Computed values

Cs3Ru2Cl9 in P63/mmc
functional: r2SCAN+rVV10
stiffness matrix element C$_{11}$: 31.4 GPa
stiffness matrix element C$_{12}$: 11.7 GPa
stiffness matrix element C$_{13}$: 8.3 GPa
stiffness matrix element C$_{33}$: 33.8 GPa
stiffness matrix element C$_{44}$: 9.1 GPa

Au-Zn compound Au$_{5}$Zn in Cmmm
functional: r²SCAN
stiffness matrix element C$_{11}$: 161 GPa
stiffness matrix element C$_{12}$: 145 GPa
stiffness matrix element C$_{13}$: 140 GPa
stiffness matrix element C$_{22}$: 164 GPa
stiffness matrix element C$_{23}$: 131 GPa
stiffness matrix element C$_{33}$: 168 GPa

C15H10N4 in P-1
functional: r2SCAN+rVV10
stiffness matrix element C$_{45}$: -0.4 GPa
stiffness matrix element C$_{46}$: 0.3 GPa
stiffness matrix element C$_{56}$: 1.4 GPa

strontium chromium titanium oxide Sr$_{3}$Cr$_{2}$TiO$_{9}$ in C2
functional: r2SCAN+U and PBEsol+U
stiffness matrix element C$_{46}$: 5.0 GPa

calcium silicide Ca$_{3}$Si$_{2}$ in P4/mbm
functional: r²SCAN
stiffness matrix element C$_{11}$: 94.8 GPa
stiffness matrix element C$_{12}$: 24.0 GPa
stiffness matrix element C$_{13}$: 26.1 GPa
stiffness matrix element C$_{33}$: 67.6 GPa
stiffness matrix element C$_{44}$: 31.5 GPa
stiffness matrix element C$_{66}$: 46.9 GPa

orthorhombic Ba4O8PdTa in Cmmm, no. 65
functional: r²SCAN
remark: elastically unstable
stiffness matrix element C$_{44}$: 41.7 GPa
stiffness matrix element C$_{55}$: -4.3 GPa
stiffness matrix element C$_{66}$: 41.4 GPa

calcium chromium oxide CaCr$_{2}$O$_{6}$ in C2/m
functional: r2SCAN+U
stiffness matrix element C$_{11}$: 42.8 GPa
stiffness matrix element C$_{12}$: 8.0 GPa
stiffness matrix element C$_{13}$: 27.1 GPa
stiffness matrix element C$_{22}$: 175 GPa
stiffness matrix element C$_{23}$: 40.5 GPa
stiffness matrix element C$_{33}$: 60.0 GPa

yttrium hafnium nitride Y$_{4}$HfN$_{5}$ in I4
functional: r²SCAN
stiffness matrix element C$_{16}$: -3.2 GPa

Sr-Sn compound Sr$_{5}$Sn$_{4}$ in C2/m
functional: r²SCAN
stiffness matrix element C$_{11}$: 48.9 GPa
stiffness matrix element C$_{12}$: 22.2 GPa
stiffness matrix element C$_{13}$: 21.8 GPa
stiffness matrix element C$_{22}$: 69.0 GPa
stiffness matrix element C$_{23}$: 18.6 GPa
stiffness matrix element C$_{33}$: 57.6 GPa

Fe-Co-Ni compound Fe$_{2}$CoNi$_{3}$ in Cmmm
functional: r²SCAN
stiffness matrix element C$_{44}$: 116 GPa
stiffness matrix element C$_{55}$: 127 GPa
stiffness matrix element C$_{66}$: 168 GPa

lithium bromide LiBr$_{7}$ in P-1
functional: r2SCAN+rVV10
stiffness matrix element C$_{11}$: 37.2 GPa
stiffness matrix element C$_{12}$: 1.8 GPa
stiffness matrix element C$_{13}$: 9.6 GPa
stiffness matrix element C$_{22}$: 21.0 GPa
stiffness matrix element C$_{23}$: 4.2 GPa
stiffness matrix element C$_{33}$: 33.5 GPa

barium yttrium titanium oxide Ba$_{6}$Y$_{2}$Ti$_{4}$O$_{17}$ in P6$_{3}$/mmc
functional: r²SCAN
stiffness matrix element C$_{11}$: 184 GPa
stiffness matrix element C$_{12}$: 67.2 GPa
stiffness matrix element C$_{13}$: 68.4 GPa
stiffness matrix element C$_{33}$: 242 GPa
stiffness matrix element C$_{44}$: 46.2 GPa

MgBeO2 in Pna21
functional: r²SCAN
stiffness matrix element C$_{44}$: 103 GPa
stiffness matrix element C$_{55}$: 79.8 GPa
stiffness matrix element C$_{66}$: 90.3 GPa

MgGa7 in Fm-3m
functional: r²SCAN
stiffness matrix element C$_{11}$: 71.1 GPa
stiffness matrix element C$_{12}$: 49.4 GPa
stiffness matrix element C$_{44}$: 10.2 GPa

C11H15ClN4 in P21
functional: r2SCAN+rVV10
stiffness matrix element C$_{11}$: 16.4 GPa
stiffness matrix element C$_{12}$: 12.4 GPa
stiffness matrix element C$_{13}$: 7.7 GPa
stiffness matrix element C$_{22}$: 20.6 GPa
stiffness matrix element C$_{23}$: 10.1 GPa
stiffness matrix element C$_{33}$: 23.1 GPa

CaFeSbO$_{5}$ in C2/c
functional: r2SCAN+U
remark: elastically unstable
stiffness matrix element C$_{44}$: 1.9 GPa
stiffness matrix element C$_{55}$: 75.2 GPa
stiffness matrix element C$_{66}$: -20.2 GPa
stiffness matrix element C$_{15}$: 52.8 GPa
stiffness matrix element C$_{25}$: 9.4 GPa
stiffness matrix element C$_{35}$: -5.3 GPa

K$_{3}$La(AsO$_{4}$)$_{2}$ in P2$_{1}$
functional: r²SCAN
stiffness matrix element C$_{11}$: 73.3 GPa
stiffness matrix element C$_{12}$: 25.2 GPa
stiffness matrix element C$_{13}$: 30.1 GPa
stiffness matrix element C$_{22}$: 90.8 GPa
stiffness matrix element C$_{23}$: 34.4 GPa
stiffness matrix element C$_{33}$: 114 GPa

Co2Pd2Pt5 in P-1
functional: r²SCAN
stiffness matrix element C$_{45}$: -1.7 GPa
stiffness matrix element C$_{46}$: 24.0 GPa
stiffness matrix element C$_{56}$: 1.8 GPa

titanium vanadium carbide Ti$_{5}$VC$_{4}$ in C2/m
functional: r²SCAN
stiffness matrix element C$_{44}$: 32.8 GPa
stiffness matrix element C$_{55}$: 96.1 GPa
stiffness matrix element C$_{66}$: 128 GPa
stiffness matrix element C$_{15}$: -7.2 GPa
stiffness matrix element C$_{25}$: 1.4 GPa
stiffness matrix element C$_{35}$: -6.8 GPa

Ca2PtInO6 in P21/c
functional: r²SCAN
stiffness matrix element C$_{46}$: 1.6 GPa

tetragonal Ruddlesden-Popper Sr$_{3}$Hf$_{2}$O$_{7}$
functional: r²SCAN
stiffness matrix element C$_{11}$: 311 GPa
stiffness matrix element C$_{12}$: 59.7 GPa
stiffness matrix element C$_{13}$: 75.5 GPa
stiffness matrix element C$_{33}$: 273 GPa
stiffness matrix element C$_{44}$: 71.3 GPa
stiffness matrix element C$_{66}$: 72.8 GPa

Mo-Co-Ni compound Mo$_{2}$CoNi in Pmm2
functional: r²SCAN
stiffness matrix element C$_{44}$: 105 GPa
stiffness matrix element C$_{55}$: 31.1 GPa
stiffness matrix element C$_{66}$: 96.2 GPa

Co$_{2}$P$_{3}$O$_{10}$ in C2/c
functional: r2SCAN+U
stiffness matrix element C$_{44}$: 33.4 GPa
stiffness matrix element C$_{55}$: 30.4 GPa
stiffness matrix element C$_{66}$: 25.1 GPa
stiffness matrix element C$_{15}$: -18.9 GPa
stiffness matrix element C$_{25}$: -0.2 GPa
stiffness matrix element C$_{35}$: -13.7 GPa

C$_{32}$H$_{28}$F$_{6}$N$_{8}$O$_{4}$Zn in P-1
functional: r2SCAN+rVV10
stiffness matrix element C$_{45}$: -1.5 GPa
stiffness matrix element C$_{46}$: 1.7 GPa
stiffness matrix element C$_{56}$: 1.0 GPa